Simulation summary

* AcNiSn2 in Cmcm: DFT (r2SCAN) magnetic moment 0.00 μB/formula unit
* InSnCrF6 in P3: rev-vdW-DF2 (remark: another spin order may be lower) magnetic moment 3.00 μB/formula unit
* Pb2FeRuO6 in R3: hybrid DFT (HSE06) magnetic moment 0.00 μB/formula unit
* Al(SO4)(OH) in C2/c: r²SCAN+rVV10 magnetic moment 0.00 μB/formula unit
* Hf3Ni2Ru3B2 in Pbam: DFT (r2SCAN) magnetic moment 0.00 μB/formula unit
* cerium(III) oxychloride (CeOCl) in P4/nmm: DFT (PBE) magnetic moment 1.00 μB/formula unit
* Fe2MnNi in R-3m: DFT (PBEsol) (remark: doubtful; another spin order may be lower) magnetic moment 2.42 μB/formula unit
* TlReOCl4 in C2/m: r²SCAN+rVV10 magnetic moment 0.00 μB/formula unit
* SiPF7 in P1: r²SCAN+rVV10 magnetic moment 0.00 μB/formula unit
* La2MnIrN4 in Cmmm: DFT (r2SCAN) magnetic moment 0.00 μB/formula unit
* Nb2SeS2 in P-3m1: r²SCAN+rVV10 magnetic moment 0.00 μB/formula unit
* HgTh2N2Se2 in P4_2/nmc: hybrid DFT (HSE06) magnetic moment 0.00 μB/formula unit
* SrPbBr4 in I41/amd: r²SCAN+rVV10 magnetic moment 0.00 μB/formula unit
* Sr2SiO3Cl2 in I4/m: DFT (r2SCAN) magnetic moment 0.00 μB/formula unit
* Co3Ni in I4/mmm: DFT (r2SCAN) magnetic moment 6.23 μB/formula unit
* AgFe2Co3O8 in R3m: DFT (r2SCAN) magnetic moment 0.00 μB/formula unit
* Cu7In8GeS16 in I-4: r²SCANh magnetic moment 0.00 μB/formula unit
* K2NaGaH6 in Fm-3m: DFT (r2SCAN) magnetic moment 0.00 μB/formula unit
* YIn2Te4 in R-3m: DFT (r2SCAN) magnetic moment 0.00 μB/formula unit
* Pd7In in Fm-3m: DFT (r2SCAN) magnetic moment 0.00 μB/formula unit
* Ac4Be3O9 in Aem2: DFT (r2SCAN) magnetic moment 0.00 μB/formula unit
* divanadium pentoxide (V2O5) in C2/m: r²SCAN+rVV10 magnetic moment 0.00 μB/formula unit
* Cs2LiAsO4 in Cmc21: DFT (r2SCAN) magnetic moment 0.00 μB/formula unit
* Sc5SbTe4 in I4/m: r²SCAN+rVV10 magnetic moment 0.00 μB/formula unit